Computed values

r²SCAN predicts that BiCuSnS₄ (space group #74) has an average phonon wavenumber of 172 1/cm, a Debye temperature from the first moment of the phonon density of states of 329 K, a width of the largest phonon bandgap of 0 1/cm, a vibrational zero-point energy of 31.9 meV per atom and a mass-specific isochoric heat capacity at 298 K of 0.314 J/g·K.
r²SCAN gives lead zirconium oxide (space group #8) an average phonon frequency of the Pb atoms of 69 1/cm, an average phonon frequency of the Zr atoms of 223 1/cm and an average phonon frequency of the O atoms of 362 1/cm.
r²SCAN gives ScPdGa (space group #62) an average phonon frequency of the Sc atoms of 179 1/cm, an average phonon frequency of the Pd atoms of 120 1/cm and an average phonon frequency of the Ga atoms of 157 1/cm.
r²SCAN predicts that BaLaCuS₃ (space group #62) has an average phonon frequency of the Ba atoms of 94 1/cm, an average phonon frequency of the La atoms of 105 1/cm, an average phonon frequency of the Cu atoms of 111 1/cm and an average phonon frequency of the S atoms of 217 1/cm.